First-principles data

HfZr₄BN₄ in Cm, no. 8; PET-MAD-S 1.6 (machine-learned potential); volume of the conventional unit cell (20 atoms) 250.9 Å³; volume per atom 12.54 Å³
RuSi in P2₁/c, no. 14; DFT (PBEsol); unit cell volume 102.2 Å³; number of atoms in the cell 8; volume per atom 12.77 Å³
LuO(OH) in Pnma, no. 62; DFT (PBEsol); cell volume 162.7 Å³; number of atoms in the cell 16
rocksalt AgCl; DFT (PBEsol); cell volume (8 atoms) 161.9 Å³
HfVCoAl in F4̄3m, no. 216; DFT (PBE); conventional cell volume (Z = 4) 241.3 Å³; volume per atom 15.08 Å³
MgZrAs₂Se₆ in Pm, no. 6; r2SCAN+rVV10; cell volume V (Z = 1) 242.0 Å³
MnAu₃In in P2₁/m, no. 11; DFT (r2SCAN); cell volume V (10 atoms) 178.9 Å³
BaMg₂FeTe₄I in I4/mcm, no. 140; DFT (PBE); unit cell volume 1088 Å³; number of formula units Z 4
Be₃ZnS₃Se in P3m1, no. 156; DFT (PBEsol); unit cell volume 128.7 Å³; number of formula units Z 1
CdSnO₂ in P4/nmm, no. 129; rev-vdW-DF2; unit cell volume (Z = 2) 161.1 Å³
WP₂ in Immm, no. 71; DFT (PBEsol); cell volume 176.2 Å³; number of atoms in the cell 12
V₄S₂Te₃Se₃ in Pm, no. 6; r2SCAN+rVV10; cell volume 261.9 Å³; number of atoms in the cell 12
Sc₄CuAuAg₆ in I4mm, no. 107; DFT (PBEsol); unit cell volume (24 atoms) 422.2 Å³
AgInSe₂ in R3m, no. 160; MACE-MPA-0 (machine-learned potential); cell volume V (hexagonal axes, 12 atoms) 350.2 Å³
HfRuGa in P-62m; DFT (r2SCAN); cell volume V (9 atoms) 148.3 Å³
MgZnO₂ in R3̄m, no. 166; rev-vdW-DF2; cell volume V (hexagonal axes) 279.9 Å³; number of formula units Z 6